Calculations on BiMn2O2(PO4) (Pnma) with HSE yield a lowering of the HSE06 energy gap when all spins are set parallel of 0.37 eV and a FM-state bandgap (HSE06) of 3.00 eV.